Ta₅NbRh₂ (P-4m2, no. 115) | PBEsol | frequency of the lowest Γ-point optical mode (negative values denote imaginary frequencies) 88.20 1/cm | basal-plane resistivity due to electron-phonon scattering at 300 K 29.30 μΩ cm | ρph(300 K) along c 28.95 μΩ cm | λ 0.338 | electron MFP at 300 K 5.995 nm
MgFe5Rh6 (Immm) | r2SCAN | average Bader charge of Mg 1.60 e | average Bader charge of Fe 0.66 e | average Bader charge of Rh -0.82 e
TiCrFeGa (F-43m) | r2SCAN + spin-orbit coupling | Ti orbital magnetic moment (spin quantization axis along a) -0.006 μ_B | Cr orbital magnetic moment (spin quantization axis along a) -0.008 μ_B | Fe orbital magnetic moment (spin quantization axis along a) 0.003 μ_B
Mg₆Rh₅Cu (Immm, no. 71) | r2SCAN | minimum magnesium–rhodium bond distance d_min 2.64 Å | minimum magnesium–copper bond distance d_min 2.70 Å
Y₃PSe₂ (Immm, no. 71) | r2SCAN | ΔEf -2.0 eV/atom
platinum digermanide (Pnnm, no. 58), +2% equibiaxial strain in (001) | optB86b-vdW | electronic density of states near the Fermi level (within about 0.2 eV) 0.383 states/eV per atom
BaSrZrSnO₆ (F-43m, no. 216), free holes | r2SCAN + spin-orbit coupling | Seebeck coefficient α for a doping density of 1e+18/cm³ at 900 K 840 μV/K | Seebeck coefficient α for a doping density of 1e+19/cm³ at 900 K 641 μV/K | Seebeck coefficient α for a doping density of 1e+20/cm³ at 900 K 443 μV/K | Seebeck coefficient α for a doping density of 1e+21/cm³ at 900 K 245 μV/K
cadmium selenide (R3m, no. 160) | HSE06 + spin-orbit coupling | intrinsic Saa(900 K) -607 μV/K | intrinsic Seebeck coefficient along the c axis at 900 K -632 μV/K
NdScSb (103) (I4/mmm, no. 139), Sc-terminated, with Sb beneath and, on the other side, Sb-terminated, with Nd beneath | r2SCAN+rVV10 | average surface energy 1.28 J/m^2 | isotropic part of the mean tensile surface stress 1.2 N/m
KLiAgAsS₄ (I-4, no. 82) | r2SCAN+rVV10 | calculated energy band gap 1.4 eV
Zn₂InRuO₆ (C2/c, no. 15) | r2SCAN | dE_g/dP -4.1 meV/GPa | calculated band-gap deformation potential dE_g/d ln V 0.64 eV | calculated volume deformation potential of the minimum direct band gap 0.87 eV | relative change in magnetic moment per unit volumetric strain, (dM/M)/(dV/V) 0.19 | inverse volume compressibility 154 GPa
Nb₉Pd₂₅Au₂ (Cm, no. 8), near configuration | r2SCAN (remark: doubtful: the reference from which the result counts may be unsound) | energy change ΔE on forming the pair from isolated defects 0.098 eV
ScRuSn2 (Cmce) | r2SCAN | volumetric mass density 7.30 g/cc | ΔE vs. competing phases -6 meV per atom | cohesive energy of the solid 4.71 eV/atom | DOS(EF) 0.08 per eV per atom
CaY₅Te₆ (C2/m, no. 12) | r2SCAN+rVV10 | average Bader charge of Ca 1.39 e | average Bader charge of Y 1.64 e | average Bader charge of Te -1.60 e
Ni₂Co(PO₄)₂ (P2₁, no. 4), for T = 600 K | r2SCAN+U | κL,a 2.7 W/(m K) | κ_lat (b axis) 4.0 W/(m K) | κph ∥ c 2.7 W/(m K)
Ca₂GaSbO₆ (P2₁/c, no. 14) | r2SCAN | Fröhlich α (electrons) 1.86 | polaron binding energy E_pol (electron) 132 meV | electron polaron effective mass 0.66 mₑ | hole Fröhlich coupling constant 4.51 | polaronic binding energy of a hole 334 meV | polaron mass for holes 8.7 mₑ
TaPt (Cmcm, no. 63), +1.5% equibiaxial strain in (010) | HSE06 | volume 17 A^3/atom
Ni₃Pd₃Cd₂ (P-6m2, no. 187), (1,1) superlattice | rev-vdW-DF2 | net magnetization 0.2 μB/atom
TaSn₂Pt₂Te₁₀ (C2/m, no. 12) | MACE-MPA-0 (machine-learned potential) (remark: doubtful: it includes the strain energy of another functional's geometry) | ΔEf -0.3 eV/atom
TlBiSnS₃ (P2₁/m, no. 11) | r2SCAN+rVV10 | minimum tin–sulfur bond distance d_min 2.61 Å | minimum bismuth–sulfur bond distance d_min 2.71 Å | minimum thallium–sulfur bond distance d_min 3.14 Å
Ca₂NiIrN₂ (P4₂/mnm, no. 136) | r2SCAN | interband contribution to ε2 at 0.5 eV 24 | interband contribution to ε2 at 0.75 eV 13 | interband contribution to ε2 at 1 eV 19 | interband contribution to ε2 at 1.25 eV 14 | interband contribution to ε2 at 1.5 eV 9.6 | interband contribution to ε2 at 2 eV 6.1
CaCu3In2 (Cmcm) | r2SCAN | reflectance dip wavelength 690 nm | reflectivity at the bottom of the spectral dip 64 %
In2S2Se (C2/c), (001) surface, 14.9 Å film | HSE06 | surface IP 7.0 eV
Cd₃BeSe₄ (P-43m, no. 215) | r2SCAN+rVV10 | ΔEf -0.7 eV/atom